Task: estimate the DFT-r2SCAN result for Zn2CoLa (Cmcm, orthorhombic).
Answer: total magnetic moment 0.00 μB/formula unit

Q: What does DFT-PBEsol give for Al2Ir3Mn (P-3m1, trigonal) (remark: other calculations of this phase find no net moment)?
A: The magnetic moment is 4.02 μB/formula unit.

Q: What does DFT-r2SCAN give for Ta2Mn4Ba8Sb2O23 (I-4m2, tetragonal)?
A: The total magnetic moment is 0.00 μB per formula unit.

Task: estimate the B3LYP result for Au2Hf (I4/mmm, tetragonal).
Answer: net moment per formula unit 0.00 μB

Q: What does r2SCAN+rVV10 give for PtMg8Cu16Ge7Te32 (I-42m, tetragonal)?
A: The magnetic moment is 0.00 μB per formula unit.

Task: estimate the B3LYP result for Sn3HfCu8S12 (P1, triclinic).
Answer: total spin moment 0.00 μB per formula unit

Q: What does DFT-r2SCAN give for Ni2KP2 (Cmcm, orthorhombic)?
A: The total magnetic moment is 0.00 μB/formula unit.

Q: What does DFT (LDA) give for IrMn3Ag2 (Pm) (remark: another spin order may be lower)?
A: The total spin moment is 3.29 μB/formula unit.

Q: What does r2SCAN+U+rVV10 give for NiFrBr3 (P63/mmc, hexagonal)?
A: The magnetic moment is 0.00 μB per formula unit.

Q: What does DFT-r2SCAN give for NbAlCaO5 (Cc, monoclinic)?
A: The total spin moment is 0.00 μB per formula unit.

Q: What does r2SCAN+U give for SnNiMgO4 (Imma, orthorhombic)?
A: The net magnetic moment is 0.00 μB/formula unit.

Q: What does DFT-r2SCAN give for Co2MgP2 (I4/mmm, tetragonal) (remark: the magnetic order is undecided)?
A: The net magnetic moment is 0.00 μB per formula unit.

Task: estimate the DFT-r2SCAN result for Sr2Pt2In (C2/c).
Answer: net moment per formula unit 0.00 μB

Q: What does DFT-r2SCAN give for Fe2Ge (P-3m1, trigonal)?
A: The total magnetic moment is 4.63 μB per formula unit.

Q: What does DFT-r2SCAN give for β-YbLaS3?
A: The magnetic moment is 0.00 μB/formula unit.

Task: estimate the vdW-DF3-opt2 result for PbGe4S5 (P3m1).
Answer: magnetic moment per formula unit 0.00 μB

Task: estimate the DFT-r2SCAN result for RhRu3 (P21/m, monoclinic).
Answer: net moment per formula unit 0.00 μB

Q: What does DFT-r2SCAN give for Sc2FeAl3 (R-3m)?
A: The magnetic moment is 2.90 μB/formula unit.

Q: What does r2SCAN+rVV10 give for TiNiSi-type CoMnGe?
A: The total spin moment per formula unit is 4.00 μB.

Q: What does r2SCAN+U give for ramsdellite MnO2 (Pnma, orthorhombic)?
A: The total magnetic moment is 0.00 μB per formula unit.

Q: What does DFT-r2SCAN give for ZnCu4Zr2 (R-3m, rhombohedral) (remark: the magnetic order is undecided)?
A: The total magnetization per formula unit is 0.25 μB.

Q: What does DFT-r2SCAN give for MoTi3C4 (R-3m, rhombohedral)?
A: The total magnetization per formula unit is 0.00 μB.

Q: What does DFT-PBE give for Mn2RhC2 (Cmcm) (remark: another spin order may be lower)?
A: The M_tot is 5.3 μB per formula unit.

Task: estimate the DFT-r2SCAN result for TiCaN2 (Pmmn, orthorhombic).
Answer: M_tot 0.00 μB per formula unit

Q: What does r2SCAN+rVV10 give for CuBaSb2 (P4/nmm, tetragonal)?
A: The magnetic moment is 0.00 μB/formula unit.

Task: estimate the DFT-r2SCAN result for CaOHCl (P63mc, hexagonal).
Answer: net magnetic moment 0.00 μB/formula unit

Task: estimate the DFT-r2SCAN result for K2TcH9 (R32).
Answer: total spin moment 0.00 μB/formula unit

Q: What does HSE06+D3 give for Fe4O5 (Cmcm, orthorhombic) (remark: D3 may have made this false; in its own antiferromagnetic order)?
A: The total magnetic moment per formula unit is 0.00 μB.

Task: estimate the mBEEF result for Pt2VSSe5 (P3m1, trigonal) (remark: another spin order may be lower).
Answer: total magnetic moment per formula unit 1.35 μB

Task: estimate the DFT-r2SCAN result for Cu3CaS3 (R-3, rhombohedral).
Answer: total magnetic moment per formula unit 0.00 μB

Q: What does DFT-PBEsol give for rock-salt TaC (Fm-3m)?
A: The total magnetic moment is 0.00 μB/formula unit.

Q: What does DFT-r2SCAN give for Pu3InK4O12 (I4/mmm, tetragonal)?
A: The magnetic moment is 0.00 μB/formula unit.